Calculated properties

When ZnNH$_2$Cl in I2$_1$2$_1$2$_1$ is calculated with r2SCAN+rVV10, the cell volume V (20 atoms) is 258.4 Å³ and the volume per atom is 12.92 Å³. When BaAs$_3$ in C2/m is calculated with DFT-HSE06, the unit cell volume (Z = 4) is 450.2 Å³. We ran BEEF-vdW on Pt$_5$Ta in P$\bar{6}$2m and found that its unit cell volume is 96.36 Å³, its number of atoms in the cell is 6 and its volume per atom is 16.06 Å³. When RuV$_2$Ta in F$\bar{4}$3m is calculated with PET-OMat-S (machine-learned potential), the conventional cell volume is 233.9 Å³ and the number of formula units Z is 4.